{"compound": "ordered GeTe0.75Se0.25", "space_group": "R3m, No. 160", "system": "mobile holes (h⁺)", "method": "HSE06+SOC", "Seebeck coefficient α for a doping density of 1e+18/cm³ at 900 K [μV/K]": 154, "Seebeck coefficient α for a doping density of 1e+19/cm³ at 900 K [μV/K]": 306, "Seebeck coefficient α for a doping density of 1e+20/cm³ at 900 K [μV/K]": 254, "Seebeck coefficient α for a doping density of 1e+21/cm³ at 900 K [μV/K]": 87}